Computed values

DFT-HSE06 run on HfZrO4 (Pc), Y on Zr's site, an ordered alloy (remark: shallow levels aren't counted) finished: minimum stable defect charge q = -1 e
r2SCAN with HSE06 band edges run on β-Ga2O3(100)/AuPb2 interface (remark: this method failed its lab check) finished: p-SBH = 3.94 eV
DFT-r2SCAN run on Zr3Gd4O12 (P-1), 600 K finished: frequency below which phonons contribute 50% of κ_L in 100 nm grains = 66 cm^-1, frequency below which phonons contribute 90% of κ_L in 100 nm grains = 196 cm^-1
DFT-r2SCAN run on SnZn3Ag4Ba2 (P-4m2) finished: formation energy = -0.24 eV atom⁻¹
r2SCAN+rVV10 run on C6H14ClEuN10O7 (P-1) finished: electron DOS effective mass = 19 m_e, N_C (300 K) = 2e+21 cm⁻³, separation between the lowest conduction band and the next one of the same spin = 3.91 eV, effective mass of a hole (m*_h) = 25 m_e, hole DOS mass m_dh = 11 m_e, effective valence band density of states (300 K) = 8.6e+20 cm⁻³
DFT-r2SCAN run on Eu2PdSi3 (P6/mmm) finished: single-crystal elastic constant C11 = 187 GPa, single-crystal elastic constant C12 = 55.5 GPa, single-crystal elastic constant C13 = 37.5 GPa, single-crystal elastic constant C33 = 96.2 GPa, single-crystal elastic constant C44 = 45.0 GPa
r2SCAN+rVV10 run on CdAg2SiTe4 (I-42m), 300 K finished: phonon frequency below which 50% of the heat is carried = 22 cm^-1, phonon frequency below which 90% of the heat is carried = 81 cm^-1
DFT-r2SCAN run on SnCaO3 (R-3) finished: bulk elastic modulus = 138 GPa [experiment: SnCaO3 (Pnma): bulk modulus = 163 GPa]
DFT-HSE06 run on 4H-SiC, P-B pair (P_C–B_C) finished: net spin moment at charge +1 = 1 Bohr magnetons, net spin moment at charge 0 = 0 Bohr magnetons
DFT-r2SCAN run on Ir3Ni3Ti2 (Pmmm) finished: G-modulus = 136 GPa, modulus of elasticity in tension = 347 GPa, Poisson's ratio ν = 0.27, ρ = 13.6 g/cc, bulk modulus of elasticity = 256 GPa, elastic anisotropy index Aᵁ = 0.49
DFT-r2SCAN run on Co2LaAsN (Cmcm), (112)-oriented surface, Co termination above As finished: surface energy σ = 0.95 J m⁻²
DFT-PBEsol run on SiO2 (I-42d), +3% axial strain in the [110] direction finished: lowest zone-center optical phonon frequency (negative if imaginary) = 110.3 cm^-1, relative permittivity ε_r (electronic contribution, averaged over directions) = 2.204, n_avg (long-wavelength limit, mean over directions) = 1.484 [experiment: unstrained SiO2 (amorphous): electronic permittivity = 2.25; unstrained SiO2 (quartz, P3121): refractive index = 1.553 (at 589.3 nm, 293 K)]
DFT-r2SCAN run on Co2MgSi (P4/mmm) finished: magnetic moment per atom = 0.00 Bohr magnetons per atom
DFT-r2SCAN run on W in place of Mo at the interface of MoSi2(110) on Si(001), 1.12×10¹⁴ per cm² (remark: an idealized interface; this method failed its lab check) finished: energy to transfer the dopant from the MoSi2 interior to the interface = -0.03 eV, change in electron barrier height upon doping = 0.00 eV
HSE06+SOC run on Cu2InAlSe3S (P1) finished: S (undoped, 900 K) = -592 μV/K
DFT-r2SCAN run on Mn8NbSc3 (P1) finished: principal component of the electric field gradient at the niobium site = 1.22 ×10²¹ V/m², η_Q(Nb) = 0.89, size of the Nb NMR quadrupolar coupling C_Q = 9.44 MHz, maximum niobium nuclear quadrupole resonance (NQR) frequency = 1.47 MHz